DFT results

NbCu2 (space group P6/mmm) was studied in r2SCAN, where its critical temperature Tc (Coulomb pseudopotential μ* = 0.10) equals 0.00 K and its critical temperature Tc (Coulomb pseudopotential μ* = 0.16) equals 0.00 K.
Within r2SCAN, ScGe2 (space group Cmcm) is found to have a critical temperature Tc (Coulomb pseudopotential μ* = 0.10) of 2.1 K and a critical temperature Tc (Coulomb pseudopotential μ* = 0.16) of 0.61 K.
CuAu-type NbIr was studied in PBEsol + SOC, where its critical temperature Tc (Coulomb pseudopotential μ* = 0.10) equals 7.4 K and its critical temperature Tc (Coulomb pseudopotential μ* = 0.16) equals 4.6 K.
Within r2SCAN, Ti2V3C4 (space group C2/m) is found to have a critical temperature Tc (Coulomb pseudopotential μ* = 0.10) of 1.9 K and a critical temperature Tc (Coulomb pseudopotential μ* = 0.16) of 0.30 K.
Within PBEsol + SOC, PtAg7 (space group Fm-3m) is found to have a critical temperature Tc (Coulomb pseudopotential μ* = 0.10) of 0.00 K and a critical temperature Tc (Coulomb pseudopotential μ* = 0.16) of 0.00 K.
Within r2SCAN, Zr2Cd (space group I4/mmm) is found to have a critical temperature Tc (Coulomb pseudopotential μ* = 0.10) of 4.3 K and a critical temperature Tc (Coulomb pseudopotential μ* = 0.16) of 2.1 K.
Within r2SCAN, ordered ZrSb0.5P0.5 (space group P6_3/mmc) is found to have a critical temperature Tc (Coulomb pseudopotential μ* = 0.10) of 0.00 K and a critical temperature Tc (Coulomb pseudopotential μ* = 0.16) of 0.00 K.
shandite-type Ni3Sn2S2 (space group R-3m) was studied in r2SCAN, where its critical temperature Tc (Coulomb pseudopotential μ* = 0.10) equals 0.44 K and its critical temperature Tc (Coulomb pseudopotential μ* = 0.16) equals 0.00 K.
Within r2SCAN, CaCu4P2 (space group P42/mnm) is found to have a critical temperature Tc (Coulomb pseudopotential μ* = 0.10) of 0.00 K and a critical temperature Tc (Coulomb pseudopotential μ* = 0.16) of 0.00 K.
L10 PtZn (space group P4/mmm) was studied in PBEsol + SOC, where its critical temperature Tc (Coulomb pseudopotential μ* = 0.10) equals 0.00 K and its critical temperature Tc (Coulomb pseudopotential μ* = 0.16) equals 0.00 K.
V2WMo2 (space group R-3m) was studied in PBEsol + SOC, where its critical temperature Tc (Coulomb pseudopotential μ* = 0.10) equals 0.00 K and its critical temperature Tc (Coulomb pseudopotential μ* = 0.16) equals 0.00 K.
Within r2SCAN, Y3Ni4B4C3 (space group I4/mmm) is found to have a critical temperature Tc (Coulomb pseudopotential μ* = 0.10) of 0.24 K and a critical temperature Tc (Coulomb pseudopotential μ* = 0.16) of 0.00 K.
Nb7P4 (space group C2/m) was studied in PBEsol, where its critical temperature Tc (Coulomb pseudopotential μ* = 0.10) equals 3.6 K and its critical temperature Tc (Coulomb pseudopotential μ* = 0.16) equals 1.3 K.
Zr5Sn3B (space group P6_3/mcm) was studied in r2SCAN, where its critical temperature Tc (Coulomb pseudopotential μ* = 0.10) equals 0.30 K and its critical temperature Tc (Coulomb pseudopotential μ* = 0.16) equals 0.00 K.
Within PBEsol + SOC, TiIrPtZn (space group I-4m2) is found to have a critical temperature Tc (Coulomb pseudopotential μ* = 0.10) of 0.00 K and a critical temperature Tc (Coulomb pseudopotential μ* = 0.16) of 0.00 K.
Ca3Pd (space group Pnma) was studied in r2SCAN, where its critical temperature Tc (Coulomb pseudopotential μ* = 0.10) equals 0.00 K and its critical temperature Tc (Coulomb pseudopotential μ* = 0.16) equals 0.00 K.
Within r2SCAN, Sc5As4S (space group Immm) is found to have a critical temperature Tc (Coulomb pseudopotential μ* = 0.10) of 0.00 K and a critical temperature Tc (Coulomb pseudopotential μ* = 0.16) of 0.00 K.
Sc4Rh7Ge6 (space group Im-3m) was studied in r2SCAN, where its critical temperature Tc (Coulomb pseudopotential μ* = 0.10) equals 0.13 K and its critical temperature Tc (Coulomb pseudopotential μ* = 0.16) equals 0.00 K.
Within r2SCAN, Zr3C (space group R-3m) is found to have a critical temperature Tc (Coulomb pseudopotential μ* = 0.10) of 4.4 K and a critical temperature Tc (Coulomb pseudopotential μ* = 0.16) of 2.3 K.
PtSnSi (space group R-3m) was studied in PBEsol + SOC, where its critical temperature Tc (Coulomb pseudopotential μ* = 0.10) equals 2.8 K and its critical temperature Tc (Coulomb pseudopotential μ* = 0.16) equals 1.4 K.
BaAu5 (space group P6/mmm) was studied in r2SCAN, where its critical temperature Tc (Coulomb pseudopotential μ* = 0.10) equals 2.4 K and its critical temperature Tc (Coulomb pseudopotential μ* = 0.16) equals 1.3 K.